First-principles data

crystal; space group; system; functional; remark; result
orthorhombic AgCrTiS4; I2_12_12_1, #24; -; r²SCAN; -; "percent change of axes for 1 percent of volume (a) 0.34; percent change of axes for 1 percent of volume (b) 0.30; percent change of axes for 1 percent of volume (c) 0.36"
anti-La2O3-type Mg3N2; -; -; r²SCAN; -; bulk modulus 119 GPa
rhombohedral La2Ge2Se; R-3m, #166; -; LDA; -; lowest optical phonon at the zone centre (negative if imaginary) 95.87 cm⁻¹
rhombohedral Y4Rh2Ir; R-3m, #166; -; r²SCAN; metallic, and in good metals electrons carry most of the heat; "bulk over shear modulus 2.58; longitudinal sound speed 4.23 km/s; transverse sound speed 2.14 km/s; mean sound speed 2.40 km/s; Debye temperature 253 K; minimum lattice thermal conductivity 0.59 W/(m K)"
cubic Co3Ge; Pm-3m, #221; -; PBEsol+DMFT; -; "largest lasting moment of a d shell in the paramagnet 0.476 μB; largest instantaneous moment of a d shell 1.487 μB; mass enhancement of the quasiparticles 1.824"
BaPt2P3; P21/c; Ba vacancy, in the growth that favours it most; r2SCAN with HSE06 band edges; further charges may be stable; formation energy with Fermi level in mid gap 1.38 eV
a-Y2O3-SiO2-Al2O3 (molar ratio 33.8:49.6:16.5); -; -; HSE06; a learned potential made the glass; theoretical gap with tail states 5.479 eV
tetragonal ordered RaHf0.125Ti0.875O3; I4mm, #107; -; r²SCAN; -; energy of formation -3.32 eV per atom